[r²SCAN] Ag1 Al2 Ti1 (space group P6̄m2): mean atomic volume = 16.3 Å^3/atom
[GGA-PBEsol] Ni1 Ru1 (space group R3̄m): electronic density of states near the Fermi level (within about 0.2 eV) = 1.319 states/eV per atom, average vF = 3.679 10⁵ m/s, orientationally averaged unscreened plasma frequency = 7.534 eV, ab-plane unscreened plasma frequency = 7.885 eV, intraband plasma energy for polarisation parallel to the c axis = 6.779 eV, direction-averaged ρλ = 4.606 10⁻¹⁶ Ω m²
[HSE] K1 La1 S4 Si1 (space group P2₁): theoretical smallest direct band-gap energy Eg,dir = 3.83 eV
[G0W0 from r²SCAN (without spin-orbit coupling, for such light atoms)] NaLi2PH2 (space group Pmc21): theoretical G0W0+SOC direct band gap = 3.89 eV, theoretical Eg,dir − Eg (G0W0+SOC) = 0.20 eV
[PBEsol, harmonic] Be5 Lu1 (space group P6/mmm), element: Lu: softest optical mode frequency at q = 0 in GGA-PBEsol (negative if unstable) = 208 cm-1, highest Γ-point phonon frequency without LO-TO splitting (PBEsol) = 654 cm-1, PBEsol frequency of the softest cell-doubling mode (negative values denote imaginary modes) = 70 cm-1, largest imaginary phonon frequency from PBEsol (shown as negative, 0 if none) = 0 cm-1, ω_max (PBEsol phonons) = 654 cm-1, centroid of the PBEsol phonon density of states = 408 cm-1
[GGA-PBEsol] Al1 B2 Sb3 (space group I4̄m2): frequency of the lowest Γ-point optical mode (negative values denote imaginary frequencies) = 58.95 cm-1, orientation-averaged phonon thermal conductivity at 300 K = 42.71 W m⁻¹ K⁻¹, phonon thermal conductivity perpendicular to the c-axis at 300 K = 50.89 W m⁻¹ K⁻¹, average lattice thermal conductivity of the isotopically pure crystal at 300 K = 45.13 W m⁻¹ K⁻¹
[r²SCAN+rVV10] Rb2SeI2Cl4 (space group I4/m): m*_DOS,e = 1.08 m_0, electron effective mass in the lightest direction = 0.18 m_0, electron effective mass in the heaviest direction = 0.71 m_0, vertical energy gap from the conduction band edge to the next band up = 1.39 eV, DOS effective mass md* for holes = 3.02 m_0, hole effective mass in the lightest direction = 1.08 m_0
[HSE] BaCO2F2 (space group C2/m): theoretical smallest direct band-gap energy Eg,dir = 7.27 eV